Calculated properties

chalcopyrite-type SnZnSb2
functional: r2SCAN+rVV10
density: 5.71 g/cm³
energy above competing phases: -47 meV/atom
cohesive energy: 2.74 eV/atom
lab value: density 5.752 g/cm³ (chalcopyrite, X-ray)

cubic GaSb, P = 6 GPa
functional: GGA-PBEsol
calculated band gap: 0.57 eV
lab value: GaSb (sphalerite, F-43m) at ambient pressure: band gap 0.72 eV (at Γ)

SnSi5 (I-4m2), +3% biaxial strain in the (001) plane
functional: LAK
energy relative to the unstrained cell: 19.60 meV/atom
mean in-plane stress, positive in tension: 4.444 GPa

Mo2Sb3O9(BO3) (P1)
functional: r²SCAN
volume: 15.2 Å³ per atom